According to r2SCAN meta-GGA, a neutral Bi vacancy in Bi2(SeO3)3 (P21/c, no. 14) (in the bismuth-rich limit, 4e position at fractional coordinates 0.15, 0.14, 0.34) has a unrelaxed formation energy of 9.37 eV and a change of net moment of 1 μB.
According to r2SCAN meta-GGA, a neutral Cu vacancy in Cu2TiAl (Fm-3m) (Cu-rich) has a unrelaxed formation energy of 1.06 eV and a change of net moment of 0.0 μB.
According to r2SCAN meta-GGA, a neutral O vacancy in Gd2GeO5 (P21/c, no. 14) (in the oxygen-rich limit, 4e position at fractional coordinates 0.39, 0.7, 0.49) has a unrelaxed formation energy of 4.35 eV and a change of net moment of 0.0 μB.
At the r2SCAN meta-GGA level, a neutral Hf vacancy in Hf3SiO8 (I-42m) (site 4d at 0 0.5 0.25, Hf-rich) shows a unrelaxed formation energy of 18.29 eV and a change of net moment of 2 μB.
According to r2SCAN+rVV10, a neutral Bi vacancy in tetradymite (Bi2Te2S) (R-3m, no. 166) (Bi-rich) (remark: ends as Te on Bi's site beside a vacancy of Te) has a unrelaxed formation energy of 3.05 eV.
At the r2SCAN meta-GGA level, a neutral V vacancy in scheelite-type LuVO4 (I41/a) (V-rich) shows a unrelaxed formation energy of 16.75 eV and a change of net moment of 1 μB.
According to r2SCAN meta-GGA, a neutral O vacancy in barium zirconium titanium oxide (Ba8ZrTi7O24) (I4mm, no. 107) (8d site (0.25, 0, 0.12), O-rich conditions) has a unrelaxed formation energy of 6.36 eV.
According to r2SCAN meta-GGA, a neutral Tb vacancy in terbium bismuth oxide (Tb2BiO2) (I4/mmm, no. 139) (Tb-rich) has a unrelaxed formation energy of 9.12 eV.